Simulation summary

## Cu6Hg2Zn3S9 (I-4m2)
DFT-r2SCAN results
total spin moment per formula unit: 0.00 μB

## orthorhombic ZnHgMg$_2$Po$_4$ (Pmn2$_1$)
r²SCAN+rVV10 results
magnetic moment: 0.00 μB per formula unit

## orthorhombic HgCa$_2$As$_2$ (Cmc2$_1$)
DFT-HSE06 results
magnetic moment: 0.00 μB/formula unit

## cubic Sn$_3$Pt$_2$Zr (Pn$\bar{3}$m)
r²SCAN+rVV10 results
net moment per formula unit: 0.00 μB